{"formula": "Sn2SeS3", "sg": "Pm", "xc": "r2SCAN+rVV10", "shear elastic modulus [GPa]": 21.7, "elastic modulus [GPa]": 53.9, "ν": 0.24, "density [g/cm^3]": 4.77, "B [GPa]": 24.5, "universal elastic anisotropy index": 5.0}
{"formula": "Mg₃W₃Si₄O₁₀S₆F₂", "sg": "P1̄", "xc": "r2SCAN+rVV10", "shear elastic modulus [GPa]": 39, "elastic modulus [GPa]": 99}
{"formula": "LiInMo₂O₈", "sg": "C2/c", "xc": "r²SCAN", "shear elastic modulus [GPa]": 55.7, "elastic modulus [GPa]": 145, "ν": 0.30, "density [g/cm^3]": 5.35, "B [GPa]": 121, "universal elastic anisotropy index": 0.18, "measured": "LiInMo2O8 (phase not stated): density 4.21 g/cm³ (single crystal)"}
{"formula": "Y₄ZnS₃", "sg": "I4/mmm", "xc": "r²SCAN", "shear elastic modulus [GPa]": 52.6, "elastic modulus [GPa]": 130, "ν": 0.24, "density [g/cm^3]": 4.86, "B [GPa]": 83.9, "universal elastic anisotropy index": 0.89}
{"formula": "La₉C₅₆", "sg": "C2/m", "xc": "GGA-PBEsol", "shear elastic modulus [GPa]": 74, "elastic modulus [GPa]": 183}
{"formula": "Sc₄TeS₂", "sg": "Cmcm", "xc": "r²SCAN", "shear elastic modulus [GPa]": 35.0, "elastic modulus [GPa]": 92.7, "ν": 0.33, "density [g/cm^3]": 4.32, "B [GPa]": 88.5, "universal elastic anisotropy index": 1.6}
{"formula": "Mn₂TaMoO₆", "sg": "R3", "xc": "r2SCAN+U", "shear elastic modulus [GPa]": 50, "elastic modulus [GPa]": 137}
{"formula": "Ba4AgO", "sg": "Cmcm", "xc": "r²SCAN", "shear elastic modulus [GPa]": 6.1, "elastic modulus [GPa]": 15.6, "ν": 0.28, "density [g/cm^3]": 4.14, "B [GPa]": 10.0, "universal elastic anisotropy index": 1.5}
{"formula": "Ru₃PtAl₄", "sg": "R3̄m", "xc": "r²SCAN", "shear elastic modulus [GPa]": 132, "elastic modulus [GPa]": 330, "ν": 0.25, "density [g/cm^3]": 9.41, "B [GPa]": 222, "universal elastic anisotropy index": 0.00}
{"formula": "Sc₃Ru₂Ag", "sg": "P4/mmm", "xc": "r²SCAN", "shear elastic modulus [GPa]": 49.3, "elastic modulus [GPa]": 130, "ν": 0.31, "density [g/cm^3]": 7.04, "B [GPa]": 114, "universal elastic anisotropy index": 0.49}
{"formula": "CuSn₄S₈", "sg": "F4̄3m", "xc": "r²SCAN", "shear elastic modulus [GPa]": 27, "elastic modulus [GPa]": 69}
{"formula": "TaNbO₄", "sg": "I4₁", "xc": "r²SCAN", "shear elastic modulus [GPa]": 100, "elastic modulus [GPa]": 259}
{"formula": "CaCoIrGe₂", "sg": "I4̄m2", "xc": "r²SCAN", "shear elastic modulus [GPa]": 68.1, "elastic modulus [GPa]": 169, "ν": 0.24, "density [g/cm^3]": 8.50, "B [GPa]": 107, "universal elastic anisotropy index": 0.07}
{"formula": "MgO", "sg": "R-3m", "xc": "r²SCAN", "shear elastic modulus [GPa]": 97.6, "elastic modulus [GPa]": 245, "ν": 0.25, "density [g/cm^3]": 3.57, "B [GPa]": 164, "universal elastic anisotropy index": 1.5, "measured": "MgO (Fm-3m): shear modulus 130.8 GPa, density 3.58 g/cm³ (Irtran 5); MgO (cubic, Fm-3m): Young's modulus 320 GPa; MgO (phase not stated): Poisson's ratio 0.18 (zero pressure), bulk modulus 160 GPa (single crystal, adiabatic, Birch-Murnaghan fit, shock-wave Hugoniot)"}
{"formula": "YBiWO6", "sg": "P-31c", "xc": "r²SCAN", "shear elastic modulus [GPa]": 62.4, "elastic modulus [GPa]": 162, "ν": 0.30, "density [g/cm^3]": 7.57, "B [GPa]": 120, "universal elastic anisotropy index": 0.72}
{"formula": "Ti2InN", "sg": "P63/mmc", "xc": "GGA-PBEsol", "shear elastic modulus [GPa]": 92, "elastic modulus [GPa]": 228}